Calculated properties

Al2SnOBr6 (space group P21/c) by r2SCAN+rVV10 -> energy above the hull (EAH) 1 meV atom⁻¹, crystal binding energy relative to isolated atoms 3.75 eV/atom, theoretical density 3.71 g cm⁻³, ΔH_f (incl. SOC) -1.475 eV/atom